Crystal  Space group  System  Functional  Result
NbICl3  #71  -  r2SCAN+rVV10  mean electron mass 3.20 m_e
LaRuGa3  #221  -  r2SCAN  mean Bader basin volume (La) 20.6 Å³; mean Bader basin volume (Ru) 20.4 Å³; mean Bader basin volume (Ga) 18.0 Å³
CuInSnS4 thiospinel  #74  -  r2SCAN  energy of formation -0.59 eV/atom
BaBi2O5  Cmcm  -  HSE06+SOC  undoped conductivity over relaxation time (a, 300 K) 0.92 ×10¹⁸ per Ω m s; undoped conductivity over relaxation time (a, 600 K) 2.2 ×10¹⁸ per Ω m s; undoped conductivity over relaxation time (a, 900 K) 4.5 ×10¹⁸ per Ω m s; undoped conductivity over relaxation time (b, 300 K) 2.0 ×10¹⁸ per Ω m s; undoped conductivity over relaxation time (b, 600 K) 3.9 ×10¹⁸ per Ω m s; undoped conductivity over relaxation time (b, 900 K) 6.0 ×10¹⁸ per Ω m s
I-42d ZnGeAs2(101) on P63/mmc InGaO3(11-20)  -  -  r2SCAN+rVV10  work of separation 1.04 J/m²; shortest distance across 1.92 Å; interface dipole 0.442 eV
CrRhSbO6  P42nm  -  r2SCAN+U  energy above hull 24 meV/atom; density 6.46 g/cm³; formation energy with spin-orbit coupling -1.655 eV/atom
La3Mo4O16F  #2  -  r2SCAN shifted to the HSE06 gap  onset of direct absorption at 1 per μm 5.17 eV; theoretical onset above band gap 0.07 eV; onset of direct absorption at 10 per μm 5.40 eV; direct absorption at 589 nm 0.00 per μm; efficiency of an ideal solar cell 0.5 μm thick by direct absorption 0.0 %
Ni2InGeO6  #1  -  r2SCAN+U  Neel temperature 117 K; mean field temperature 180 K; Curie Weiss temperature 59 K; magnon bandwidth 116 meV; fastest magnon speed 11 km/s; slowest magnon speed 8.9 km/s
double perovskite cesium sodium yttrium chloride  -  -  r2SCAN+rVV10  electron density of states mass 4.0 m_e; effective density of conduction states at 300 K 2e+20 per cm³; distance to the next conduction band 0.00 eV; hole mass 2.4 m_e; hole density of states mass 8.8 m_e; effective density of valence states at 300 K 6.6e+20 per cm³
LaNi2GaGe  P4/nmm  -  r2SCAN  interband ε2 (3 eV) 9.9; interband ε2 (5 eV) 8.3
Na2Ni3(PO4)2(OH)2  C2/m  -  r2SCAN+U  energy above hull 0.0 meV/atom; density 3.82 g/cm³
MgCdZnS3  #160  +2% [11-20] uniaxial strain  HSE12s  theoretical smallest direct gap 2.919 eV
ZnBeGe2N4  #82  Al_Zn defect  HSE06  transition level above valence band (+1/0) 3.79 eV; transition level below conduction band (+1/0) 0.04 eV
Sr2Pt4SnSb3  #115  -  r2SCAN  absorption of a small sphere in water (400 to 700 nm) 26 μm²/μm³; absorption of a small sphere in water (700 to 1350 nm) 7.4 μm²/μm³
Rb3AgGe4  #59  -  r2SCAN  mean Bader basin volume (Rb) 31.9 Å³; mean Bader basin volume (Ag) 27.5 Å³; mean Bader basin volume (Ge) 36.2 Å³
LiMnInF6  #102  -  r2SCAN+U  net moment 0.56 μB/atom